Simulation summary

1. amorphous Ta58Bi19Ti16Hf7 oxide: r²SCAN+rVV10 (remark: a learned potential made the glass) harmonic vibrational heat capacity per unit mass at 100 K 0.134 J g⁻¹ K⁻¹, harmonic vibrational heat capacity per unit mass at 150 K 0.193 J g⁻¹ K⁻¹, harmonic vibrational heat capacity per unit mass at 200 K 0.239 J g⁻¹ K⁻¹, harmonic vibrational heat capacity per unit mass at 250 K 0.274 J g⁻¹ K⁻¹, harmonic vibrational heat capacity per unit mass at 300 K 0.300 J g⁻¹ K⁻¹, harmonic vibrational heat capacity per unit mass at 400 K 0.334 J g⁻¹ K⁻¹